## Ge2LaO8Ta (space group #82)
r2SCAN results
remark: doubtful
c-axis κ_lat at 300 K: 1.828 W/mK

## Pt3Rb2S4 (space group #69), (001) facet, Rb termination above 2 S, from the bulk band edges
r²SCAN+rVV10 results
surface electron affinity (EA): 1.93 eV

## Al2Se5 (space group #87)
r²SCAN+rVV10 results
m_e*: 0.90 m_0

## BiCa2O6Ta (space group #4)
r2SCAN results
elastic shear modulus: 62 GPa
Young's modulus (Y): 159 GPa

## Al2O3–La2O3–TiO2 glass (65.8 mol% Al2O3, 14.4 mol% La2O3, 19.8 mol% TiO2)
r²SCAN+rVV10 results
remark: a learned potential made the glass
density d: 3.99 g/cm3

## HoN4Tm2Y (space group #10)
r2SCAN results
V/N: 14.1 A^3/atom

## BaF6FeLi (space group #149)
r²SCAN+U results
mean Fe spin magnetic moment including the spin polarization it induces: 5 Bohr magnetons

## Cs2O8Pa3 (space group #12)
r2SCAN results
total magnetic moment per atom: 0.08 Bohr magnetons per atom